With r2SCAN, we obtain for barium aluminum silicide (BaAl2Si2) in Pnma an E_above_hull of 0.0 meV per atom, a cohesive energy per atom of 4.08 eV atom⁻¹, an electronic DOS g(EF) of 0.07 per eV per atom, an unenhanced Sommerfeld coefficient γ of 0.85 mJ/(mol K²) and a crystal density of 3.51 g/cc.

With r2SCAN, we obtain for Zr4CSb2As in P-3m1 an E_above_hull of 96 meV per atom, a cohesive energy per atom of 5.72 eV atom⁻¹, an electronic DOS g(EF) of 0.49 per eV per atom, an unenhanced Sommerfeld coefficient γ of 9.28 mJ/(mol K²), a crystal density of 7.15 g/cc and a formation enthalpy with spin-orbit coupling of -0.933 eV atom⁻¹.